Computed values

r2SCAN run on ScFe6Sn6 (P6/mmm) finished: sizes of spin moments (with spin-orbit coupling, Fe) = 2.69 μB
r²SCAN + SOC run on monoclinic K6O7Si2 (No. 14), positive charge carriers (holes) (remark: The holes are so heavy that they may hop rather than move in bands, which the calculation assumes) finished: Seebeck coefficient at 600 K (doping 1e+18 per cm³) = 800 μV/K, Seebeck coefficient at 600 K (doping 1e+19 per cm³) = 601 μV/K, Seebeck coefficient at 600 K (doping 1e+20 per cm³) = 403 μV/K, Seebeck coefficient at 600 K (doping 1e+21 per cm³) = 202 μV/K
MACE-MPA-0 (machine-learned potential) run on InSb-IV (Cmcm), +1.2% uniaxial strain along [001] (remark: doubtful: it relaxed to a cell whose proportions differ from the given one's by over 8%) finished: lowest optical phonon at the zone centre (negative if imaginary) = 14.38 cm⁻¹
r2SCAN run on orthorhombic Ge3Pt2 (No. 62) finished: bulk modulus = 135 GPa
r2SCAN run on monoclinic ordered W0.5Mo0.5Ni (No. 6) finished: mean interband ε2 from 800 to 2500 nm = 49
r2SCAN run on tetragonal CrGa2Ir4Sc (No. 123) finished: largest spin moment within a sphere = 2.43 μB
r²SCAN+rVV10 run on monoclinic BiS2 (No. 12) finished: percent change of axes for 1 percent of volume (a) = 0.10, percent change of axes for 1 percent of volume (b) = 0.22, percent change of axes for 1 percent of volume (c) = 0.53
r²SCAN with HSE06 band edges run on Ta5Si3 deposited on Si(111), with segregated P (remark: this method failed its lab check) finished: electron barrier = 0.36 eV, hole barrier = 0.76 eV
PBEsol run on hexagonal Ag7Pd2 (No. 189), neutral palladium-on-silver antisite defect (13-fold site), Ag-rich case, periodic cell with 27 atoms finished: defect formation energy = -0.08 eV
r²SCAN+rVV10 run on triclinic C26H30Co2N16O6 (No. 2) finished: magnetisation = 0.091 T
r2SCAN run on hexagonal FeSb2Zr6 (No. 189) finished: electrons per atom (filled shells, Sb 5p) = 3.6, band centre from the Fermi level (filled shells, Sb 5p) = -3.61 eV
r2SCAN run on hexagonal In2RuZr6 (No. 189) finished: absorption of a small sphere in water (400 to 700 nm) = 14 μm²/μm³, absorption of a small sphere in water (700 to 1350 nm) = 5.7 μm²/μm³